Calculated properties

Compound & Space group & Case & Functional & Result & measured \\
\hline
barium hexathiohypodiphosphate (Ba2P2S6) & P2$_{1}$/c & - & r2SCAN+rVV10 & vibrational entropy (50 K) 40 J/(mol K); vibrational entropy (100 K) 109 J/(mol K); vibrational entropy (200 K) 222 J/(mol K); vibrational entropy (298 K) 303 J/(mol K); vibrational entropy (600 K) 463 J/(mol K); vibrational entropy (1000 K) 587 J/(mol K) & - \\
Ta-Ni-Pt compound TaNiPt & C2/m & (001) plane strained biaxially by +1% & PBEsol+DMFT & electronic heat capacity coefficient γ 3.810 mJ/(mol K²) & - \\
ordered Cd$_{0.75}$Zn$_{0.25}$O & Pmn2$_{1}$ & - & r2SCAN meta-GGA & vibrational entropy (50 K) 7.8 J/(mol K); vibrational entropy (100 K) 19.6 J/(mol K); vibrational entropy (200 K) 39.4 J/(mol K); vibrational entropy (298 K) 55.0 J/(mol K); vibrational entropy (600 K) 86.6 J/(mol K); vibrational entropy (1000 K) 111.4 J/(mol K) & - \\
lanthanum platinum silicide La$_{4}$Pt$_{3}$Si & Pmm2 & - & r2SCAN meta-GGA & energy above hull 24 meV/atom; cohesive energy 5.81 eV/atom; states at Fermi level 0.65 per eV per atom; unenhanced Sommerfeld coefficient 12.32 mJ/(mol K²); density 9.44 g/cm³; formation energy with spin-orbit coupling -1.112 eV/atom & - \\
La-Co-Rh-Pt compound La$_{8}$CoRh$_{2}$Pt & P2/m & - & r2SCAN meta-GGA & energy above hull 69 meV/atom; cohesive energy 4.89 eV/atom; states at Fermi level 0.77 per eV per atom; unenhanced Sommerfeld coefficient 21.8 mJ/(mol K²); density 6.75 g/cm³; formation energy with spin-orbit coupling -0.489 eV/atom & - \\
Y2FeRh2Ir2B4 & Fmmm & - & r2SCAN meta-GGA & energy above hull 63 meV/atom; cohesive energy 6.40 eV/atom; states at Fermi level 0.17 per eV per atom; unenhanced Sommerfeld coefficient 4.4 mJ/(mol K²); density 10.05 g/cm³; formation energy with spin-orbit coupling -0.685 eV/atom & - \\
5H-BaVO$_{3}$ & - & - & PBEsol+DMFT & electronic heat capacity coefficient γ 8.525 mJ/(mol K²) & - \\
calcium magnesium silicide (CaMgSi) & P4/nmm & - & PET-OMAD-S (machine-learned potential) & entropy at 298.15 K 83.73 J/(mol K) & - \\
manganese iron gallium oxide Mn$_{2}$FeGaO$_{6}$ & P1 & - & r2SCAN+U & vibrational entropy (50 K) 6 J/(mol K); vibrational entropy (100 K) 32 J/(mol K); vibrational entropy (200 K) 105 J/(mol K); vibrational entropy (298 K) 173 J/(mol K); vibrational entropy (600 K) 323 J/(mol K); vibrational entropy (1000 K) 444 J/(mol K) & - \\
HfTi3C4 & Pm-3m & - & r2SCAN+DMFT at 600 K with a fixed double counting & magnetic ions' share of the states at the poorer edge of the gap by DMFT, taken as 0 if there is no gap or a wide band sets it 0.00 %; electronic heat capacity coefficient by DMFT 2.296 mJ/(mol K²) & - \\
Co-Pt-Ni compound Co$_{2}$Pt$_{2}$Ni$_{3}$ & R-3m & uniaxial strain ε = -2.4% along [1-100] & PBEsol+DMFT & electronic heat capacity coefficient γ 136.92 mJ/(mol K²) & - \\
ordered Ba$_{0.5}$Sr$_{0.5}$RhSi & P4mm & - & r2SCAN+rVV10 & energy above hull 2 meV/atom; cohesive energy 5.08 eV/atom; states at Fermi level 0.47 per eV per atom; unenhanced Sommerfeld coefficient 3.30 mJ/(mol K²); density 5.18 g/cm³ & - \\
Mn-Pd-Al compound Mn$_{2}$Pd$_{8}$Al & C2/m & - & r2SCAN meta-GGA & energy above hull 27 meV/atom; cohesive energy 4.36 eV/atom; states at Fermi level 0.30 per eV per atom; unenhanced Sommerfeld coefficient 7.8 mJ/(mol K²); density 10.11 g/cm³ & - \\
Hf2Re3Fe & R-3m & - & PBEsol+DMFT & electronic heat capacity coefficient γ 31.560 mJ/(mol K²) & - \\
O2 P1 Ti3 & P-3m1 & - & r2SCAN meta-GGA & energy above hull 360 meV/atom; cohesive energy 5.81 eV/atom; states at Fermi level 0.49 per eV per atom; unenhanced Sommerfeld coefficient 6.90 mJ/(mol K²); density 4.91 g/cm³ & - \\
Co-Ni-Ir compound CoNiIr$_{2}$ & P4/mmm & - & PBEsol+DMFT & electronic heat capacity coefficient γ 24.832 mJ/(mol K²) & - \\
barium lanthanum selenide Ba$_{2}$La$_{2}$Se$_{5}$ & Cmce & - & r2SCAN+rVV10 & isochoric heat capacity (50 K) 108.0 J/(mol K); isochoric heat capacity (100 K) 180.0 J/(mol K); isochoric heat capacity (200 K) 211.5 J/(mol K); isochoric heat capacity (298 K) 218.7 J/(mol K); isochoric heat capacity (600 K) 223.2 J/(mol K); isochoric heat capacity (1000 K) 224.1 J/(mol K) & - \\
B1 Nb1 Se1 & R-3m & - & PBEsol+DMFT & electronic heat capacity coefficient γ 1.761 mJ/(mol K²) & - \\
Sc-Zn-Al compound Sc$_{2}$Zn$_{3}$Al & Fmmm & - & r2SCAN meta-GGA & energy above hull 8 meV/atom; cohesive energy 3.12 eV/atom; states at Fermi level 0.53 per eV per atom; unenhanced Sommerfeld coefficient 7.56 mJ/(mol K²); density 4.97 g/cm³ & - \\
Ce4As3 & I-43d & - & r2SCAN+rVV10 & energy above hull 19 meV/atom; cohesive energy 5.25 eV/atom; states at Fermi level 0.50 per eV per atom; unenhanced Sommerfeld coefficient 8.19 mJ/(mol K²); density 7.00 g/cm³ & density 7.028 g/cm³ (anti-Th3P4 type, X-ray diffraction) \\
La2AsO2 & I4/mmm & - & r2SCAN meta-GGA & energy above hull 73 meV/atom; cohesive energy 6.19 eV/atom; states at Fermi level 0.21 per eV per atom; unenhanced Sommerfeld coefficient 2.55 mJ/(mol K²); density 5.94 g/cm³ & - \\
scandium nickel germanide ScNi$_{2}$Ge & Fm-3m & - & r2SCAN, harmonic, at constant volume & harmonic heat capacity at 298 K by r2SCAN 94.0 J/(mol K) & - \\
Ba2Zn3In5 & P-4m2 & - & r2SCAN meta-GGA & energy above hull 56 meV/atom; cohesive energy 2.45 eV/atom; states at Fermi level 0.39 per eV per atom; unenhanced Sommerfeld coefficient 9.1 mJ/(mol K²); density 6.50 g/cm³ & - \\
Ni-Pt compound NiPt & I4$_{1}$/amd & (001) surface plane, thickness t = 9.5 Å & PBEsol+DMFT & electronic heat capacity coefficient γ 16.990 mJ/(mol K²) & - \\